DFT results

formula & symmetry & system & theory & remark & result \\
\hline
Al$_4$O$_7$Zn & C2/c & holes & HSE06 + spin-orbit coupling & The holes are so heavy that they may hop rather than move in bands, which the calculation assumes & Seebeck coefficient at 300 K (doping 1e+18 per cm³) 713 μV/K \\
InS & P6$_3$/mmc & electrons & r2SCAN + spin-orbit coupling & - & Seebeck coefficient at 300 K (doping 1e+18 per cm³) -279 μV/K; Seebeck coefficient at 300 K (doping 1e+19 per cm³) -111 μV/K; Seebeck coefficient at 300 K (doping 1e+20 per cm³) -33 μV/K \\
BaN$_2$Si & Cmce & holes & r2SCAN + spin-orbit coupling & - & Seebeck coefficient at 300 K (doping 1e+18 per cm³) 533 μV/K; Seebeck coefficient at 300 K (doping 1e+19 per cm³) 338 μV/K; Seebeck coefficient at 300 K (doping 1e+20 per cm³) 171 μV/K; Seebeck coefficient at 300 K (doping 1e+21 per cm³) 84 μV/K \\
VBO4 & I-4 & holes & r2SCAN + spin-orbit coupling & - & Seebeck coefficient at 300 K (doping 1e+18 per cm³) 766 μV/K; Seebeck coefficient at 300 K (doping 1e+19 per cm³) 568 μV/K; Seebeck coefficient at 300 K (doping 1e+20 per cm³) 372 μV/K; Seebeck coefficient at 300 K (doping 1e+21 per cm³) 191 μV/K \\
CLa$_2$N$_2$O$_2$ & P$\bar{3}$m1 & holes & HSE06 + spin-orbit coupling & - & Seebeck coefficient at 300 K (doping 1e+18 per cm³) 812 μV/K; Seebeck coefficient at 300 K (doping 1e+19 per cm³) 613 μV/K; Seebeck coefficient at 300 K (doping 1e+20 per cm³) 415 μV/K; Seebeck coefficient at 300 K (doping 1e+21 per cm³) 218 μV/K \\
BaBr$_6$Th & Pmma & holes & r2SCAN + spin-orbit coupling & - & Seebeck coefficient at 300 K (doping 1e+18 per cm³) 611 μV/K; Seebeck coefficient at 300 K (doping 1e+19 per cm³) 414 μV/K; Seebeck coefficient at 300 K (doping 1e+20 per cm³) 227 μV/K; Seebeck coefficient at 300 K (doping 1e+21 per cm³) 84 μV/K \\
O$_7$RhSbY$_2$ & Imma & electrons & r2SCAN + spin-orbit coupling & - & Seebeck coefficient at 300 K (doping 1e+18 per cm³) -470 μV/K; Seebeck coefficient at 300 K (doping 1e+19 per cm³) -276 μV/K; Seebeck coefficient at 300 K (doping 1e+20 per cm³) -117 μV/K; Seebeck coefficient at 300 K (doping 1e+21 per cm³) -62 μV/K \\
SmF3 & Pnma & holes & r2SCAN + spin-orbit coupling & The holes are so heavy that they may hop rather than move in bands, which the calculation assumes & Seebeck coefficient at 300 K (doping 1e+18 per cm³) 838 μV/K; Seebeck coefficient at 300 K (doping 1e+19 per cm³) 639 μV/K; Seebeck coefficient at 300 K (doping 1e+20 per cm³) 441 μV/K; Seebeck coefficient at 300 K (doping 1e+21 per cm³) 244 μV/K \\
Ba$_2$ClP$_7$ & P2$_1$/m & electrons & HSE06 + spin-orbit coupling & - & Seebeck coefficient at 300 K (doping 1e+18 per cm³) -494 μV/K; Seebeck coefficient at 300 K (doping 1e+19 per cm³) -298 μV/K; Seebeck coefficient at 300 K (doping 1e+20 per cm³) -125 μV/K; Seebeck coefficient at 300 K (doping 1e+21 per cm³) -42 μV/K \\
La$_3$Mg$_2$O$_{14}$Sb$_3$ & R$\bar{3}$m & electrons & HSE06 + spin-orbit coupling & - & Seebeck coefficient at 300 K (doping 1e+18 per cm³) -377 μV/K; Seebeck coefficient at 300 K (doping 1e+19 per cm³) -190 μV/K; Seebeck coefficient at 300 K (doping 1e+20 per cm³) -57 μV/K \\
YSbS3 & P21/m & electrons & HSE06 + spin-orbit coupling & - & Seebeck coefficient at 300 K (doping 1e+18 per cm³) -586 μV/K; Seebeck coefficient at 300 K (doping 1e+19 per cm³) -388 μV/K; Seebeck coefficient at 300 K (doping 1e+20 per cm³) -193 μV/K; Seebeck coefficient at 300 K (doping 1e+21 per cm³) -29 μV/K \\
CaTi5O11 & Pnma & electrons & r2SCAN + spin-orbit coupling & - & Seebeck coefficient at 300 K (doping 1e+18 per cm³) -698 μV/K; Seebeck coefficient at 300 K (doping 1e+19 per cm³) -499 μV/K; Seebeck coefficient at 300 K (doping 1e+20 per cm³) -302 μV/K; Seebeck coefficient at 300 K (doping 1e+21 per cm³) -113 μV/K \\